First-principles data

Calculations on Co3Ga2 (I4/mmm) with r2SCAN yield a volume of the unit cell (Z = 2) of 116.7 Å³. Calculations on Na3WO3F3 (R3) with HSE06 yield a cell volume (hexagonal axes) of 405.9 Å³ and a number of atoms in the cell of 30. With r2SCAN, we obtain for Gd3CuO6 (Cmc21) a unit cell volume (40 atoms) of 551.2 Å³. Calculations on WSi (P4/nmm) with r2SCAN yield a volume of the conventional unit cell of 55.97 Å³ and a number of formula units Z of 2. With PBEsol+D3, we obtain for rhombohedral LaAlO3 (R-3c) a unit-cell volume (hexagonal axes, Z = 6) of 321.1 Å³. Calculations on Zr2NiGe (P21/m) with r2SCAN yield a conventional cell volume of 143.3 Å³, a number of formula units Z of 2 and a volume per atom of 17.92 Å³. With r2SCAN, we obtain for GdB2C2 (P4/mbm) a unit cell volume of 104.7 Å³ and a number of atoms in the cell of 10. With MACE-MPA-0 (machine-learned potential), we obtain for HfNbBN (R3m) a unit cell volume (hexagonal axes, 12 atoms) of 144.0 Å³. With r2SCAN, we obtain for CaMg2Pt (Pnma) a unit cell volume of 356.2 Å³ and a number of formula units Z of 4. Calculations on Cu2AlSi2 (P-3m1) with r2SCAN+rVV10 yield a unit-cell volume (5 atoms) of 72.25 Å³. Calculations on ScInN2 (R-3m) with vdW-DF-cx yield a unit cell volume (hexagonal axes) of 145.3 Å³, a number of atoms in the cell of 12 and a volume per atom of 12.10 Å³. Calculations on Ag2ZnGeTe4 (I-42m) with LDA yield a conventional cell volume of 468.5 Å³, a number of atoms in the cell of 16 and a volume per atom of 29.28 Å³. With PET-OMAD-S (machine-learned potential), we obtain for Ti3NbCoAl5 (P4mm) a conventional cell volume (10 atoms) of 149.8 Å³ and a volume per atom of 14.98 Å³. Calculations on CaYScTe2Se2 (P2/m) with PET-OMat-S (machine-learned potential) yield a volume of the unit cell of 210.9 Å³, a number of formula units Z of 1 and a volume per atom of 30.12 Å³. With HSE06+D3, we obtain for GaCl3 (P-1) a cell volume V (Z = 2) of 247.0 Å³. Calculations on TlTaO3 (P4/nmm) with r2SCAN yield a unit cell volume of 134.6 Å³ and a number of atoms in the cell of 10.